Calculations on LaZn3As3 (lanthanum zinc arsenide) (Pnma, No. 62) with r²SCAN yield a C44 of 47.4 GPa, a C55 of 33.1 GPa and a C66 of 32.0 GPa.

Calculations on a neutral Pd vacancy (4-fold site) in MgLa2Pd3As4 (P-4m2) (40-atom cell, from the pure elements) with r²SCAN yield a ΔEf of 1.15 eV.

With r²SCAN, we obtain for Pd4AuAs (palladium gold arsenide) (C2/m, No. 12) a total DOS at the Fermi energy calculated with SOC of 0.39 per eV per atom.

With r2SCAN+rVV10, we obtain for GeSbAsSe5 (C2, No. 5) a heat of formation of -0.22 eV atom⁻¹.

With an optimally tuned hybrid (PBE-based), we obtain for Sr3(BO3)2 (R-3c, No. 167) a tuned fraction of short-range exact exchange of 32.9 % and a Wannier spread Ω of the orbital used for tuning of 1.08 Å².

With r2SCAN + SOC, we obtain for AgBiSCl2 (Cmcm) (remark: The undoped crystal's own electrons and holes change the coefficient by 10 μV/K or more up to 10¹⁹ per cm³ at 900 K, and the second set's often at heavier doping and lower temperature too. Those values hang on the gap, and on giving electrons and holes the same relaxation time. r2SCAN usually makes a gap too narrow. HSE06 gives these bands a gap of 1.55 eV) a ratio of a-axis electrical conductivity to relaxation time at 600 K without doping of 0.0016 ×10¹⁸ per Ω m s, a ratio of a-axis electrical conductivity to relaxation time at 900 K without doping of 0.059 ×10¹⁸ per Ω m s, a ratio of b-axis electrical conductivity to relaxation time at 600 K without doping of 0.00043 ×10¹⁸ per Ω m s, a ratio of b-axis electrical conductivity to relaxation time at 900 K without doping of 0.013 ×10¹⁸ per Ω m s, an undoped electrical conductivity over relaxation time along the c axis at 600 K of 0.0011 ×10¹⁸ per Ω m s and an undoped electrical conductivity over relaxation time along the c axis at 900 K of 0.038 ×10¹⁸ per Ω m s.

With PBEsol, we obtain for TiTaRe3 (Fmm2) a DOS within ~0.2 eV of EF of 0.623 states/eV per atom.

With r2SCAN+rVV10, we obtain for LaAsSe (Cmce, No. 64) a PDOS(EF) of lanthanum 5d orbitals per eV per atom of La of 0.00, a PDOS(EF) of lanthanum 4f orbitals per eV per atom of La of 0.00, a PDOS(EF) of arsenic 4s orbitals per eV per atom of As of 0.00, a PDOS(EF) of arsenic 4p orbitals per eV per atom of As of 0.001 and a PDOS(EF) of selenium 4p orbitals per eV per atom of Se of 0.001.

Calculations on Mn3RhSe6 (manganese rhodium selenide) (R3, No. 146) with r²SCAN yield a V/N of 20.5 Å³ per atom.

With HSE06 + SOC, we obtain for Hg2Cd2ZnSe5 (mercury cadmium zinc selenide) (I-4m2, No. 119) an undoped Seebeck coefficient at 600 K in the density-of-states scattering model of -558 uV/K and an undoped Seebeck coefficient at 900 K in the density-of-states scattering model of -362 uV/K.

Calculations on Cs3B3Se10 (P-1, No. 2) with HSE06, on the structure from r2SCAN+rVV10 yield an optical dielectric constant ε∞ calculated with HSE06 of 4.55.

With PBEsol, we obtain for BeZn3SeTe3 (Cm) (remark: doubtful) an average high-frequency dielectric constant of 8.196 and a directionally averaged long-wavelength refractive index of 2.863.